First-principles data

[r²SCAN] CaPdZn2Ge [Imm2, no. 44]: B0 = 78 GPa